N12 predicts that Cs2PtF4Br2 (I4/mmm, No. 139) has a unit cell volume (18 atoms) of 451.3 Å³.
HSE06+D3(BJ) predicts that IrSeBr (Pmmn, No. 59) has a unit cell volume (Z = 2) of 132.9 Å³.
WC gives InGa3Al2As5N (Cm) a unit cell volume (Z = 2) of 520.8 Å³ and a volume per atom of 21.70 Å³.
PET-OMAD-S (machine-learned potential) predicts that Si2As2O (Cmc2_1, No. 36) has a unit cell volume (Z = 4) of 392.6 Å³ and a volume per atom of 19.63 Å³.
DFT-PBEsol predicts that BaHg2In6 (P4/mmm, No. 123) has a unit cell volume (9 atoms) of 244.0 Å³.
DFT-r2SCAN gives Ba2ZrTaO6 (P4/mmm, No. 123) a unit cell volume (10 atoms) of 143.1 Å³.
MACE-MPA-0 (machine-learned potential) predicts that BaAu5 (P6/mmm) has a unit cell volume of 137.8 Å³ and a number of formula units Z of 1.
DFT-PBEsol predicts that CrB-type HfPt has a unit cell volume (Z = 4) of 145.6 Å³.
DFT-PBEsol gives SiTeS (I2_12_12_1, No. 24) a unit cell volume (Z = 4) of 328.3 Å³.
MACE-MPA-0 (machine-learned potential) predicts that Ag2Se (Cmcm, No. 63) (remark: doubtful: it relaxed to a cell whose proportions differ from the given one's by over 8%) has a unit cell volume (12 atoms) of 299.2 Å³.
AM05 predicts that LiAg2Ge (Fm-3m, No. 225) has a unit cell volume (Z = 4) of 250.0 Å³.
r2SCAN+U predicts that TiV2O4 (Fd-3m) has a unit cell volume (Z = 8) of 618.8 Å³.
PET-MAD-S 1.6 (machine-learned potential) gives PtCu3 (P4/nmm) a unit cell volume (8 atoms) of 100.2 Å³.
DFT-PBE gives TiAl3N4 (P-43m) a unit cell volume of 89.13 Å³, a number of formula units Z of 1 and a volume per atom of 11.14 Å³.
DFT-PBE gives InB2N2As (Cm, No. 8) a unit cell volume (24 atoms) of 406.3 Å³ and a volume per atom of 16.93 Å³.
WC gives BaY2O4 (Fd-3m, No. 227) a unit cell volume (56 atoms) of 974.5 Å³ and a volume per atom of 17.40 Å³.
r2SCANh gives chalcopyrite BeSiAs2 a unit cell volume of 301.3 Å³ and a number of formula units Z of 4.
PET-OMat-S (machine-learned potential) predicts that Cu2HgSiSSe3 (Cm, No. 8) has a unit cell volume of 356.3 Å³ and a number of atoms in the cell of 16.
DFT-r2SCAN gives BaPt2 (Fd-3m) a unit cell volume of 517.4 Å³ and a number of atoms in the cell of 24.
r2SCAN+rVV10 gives Au4S (Pm) a unit cell volume (Z = 3) of 292.7 Å³.
DFT-PBEsol gives Li2BeGe (F-43m) a unit cell volume (16 atoms) of 192.4 Å³.
DFT (LDA) gives seligmannite (PbCuAsS3) a unit cell volume (Z = 4) of 505.2 Å³.
rev-vdW-DF2 predicts that rocksalt HfN (Fm-3m, No. 225) has a unit cell volume of 92.06 Å³ and a number of formula units Z of 4.
r2SCAN+U predicts that Li2MoF5 (I4/m, No. 87) has a unit cell volume (Z = 2) of 203.2 Å³.